Cs2BrCl (space group P4/mmm); r²SCAN; unit cell volume (4 atoms) 152.3 Å³; volume per atom 38.07 Å³
2H-niobium disulfide (space group P63/mmc); optB88-vdW; volume of the unit cell (Z = 2) 116.5 Å³
NbWS3Se (space group P3m1); HSE06+D3(BJ); unit cell volume 107.8 Å³; number of formula units Z 1
WReS2Te2 (space group P3m1); rev-vdW-DF2; unit cell volume (Z = 1) 128.6 Å³
akimotoite (MgSiO3) (space group R-3); PET-OMat-S (machine-learned potential); cell volume (hexagonal axes) 272.1 Å³; number of formula units Z 6; volume per atom 9.071 Å³
PuNiSi3 (space group I4mm); r²SCAN; cell volume (10 atoms) 156.7 Å³
InGaN2 (space group P-4m2); GGA-PBEsol; cell volume V (4 atoms) 53.25 Å³; volume per atom 13.31 Å³
Hg3RbK2Bi2 (space group P3m1); r²SCAN; unit cell volume (8 atoms) 292.7 Å³